Calculated properties

Compound; Symmetry; Functional; Remark; Result
Cu2ZnInSe4; I-42m; DFT (r2SCAN); -; "interband ε2 (3 eV) 3.1; interband ε2 (5 eV) 10"
ScPO4; Cmcm; MS1; -; electron effective mass 1.38 m_e
SrCd2O3; P-3m1; DFT (r2SCAN); -; theoretical smallest direct gap 1.388 eV
K2CuCl3; I4/mmm; MACE-MPA-0 (machine-learned potential); -; formation energy -1.4 eV/atom
C9H13N5O3; P-1; r²SCAN+rVV10 shifted to the HSE06 gap; -; "refractive index at 589 nm (at 31° from a) 1.49; refractive index at 589 nm (at 36° from c) 1.84; refractive index at 589 nm (at 54° from c) 1.92"
RbCsPdC2; P3m1; DFT (PBEsol); doubtful; hole mass (harmonic mean over directions) 0.589 m_e
Ti2SnTaO8; Cmmm; r²SCAN+U; -; sizes of spin moments (with spin-orbit coupling, Ti) 0.34 μB
BaCuAmS3; Cmcm; DFT (r2SCAN); -; "resistivity times mean free path along worst axis 418 ×10⁻¹⁶ Ω m²; spin polarisation of current 100 %"